DFT results

According to DFT (r2SCAN), Sr2TaO3N (space group Immm) has a bulk modulus divided by modulus of rigidity of 1.71, a longitudinal wave velocity of 6.23 km s⁻¹, a v_t of 3.57 km s⁻¹, an average sound velocity of 3.97 km s⁻¹, a θ_D of 483 K and a minimum phonon thermal conductivity of 1.2 W/(m·K).
According to DFT (r2SCAN), Au₂O₃ (digold trioxide) (space group Fdd2) has a bulk modulus B_0 of 104 GPa.